formula, symmetry, method, cell volume per atom [A^3/atom]
SnZr2N, P63/mmc, r2SCAN, 17.3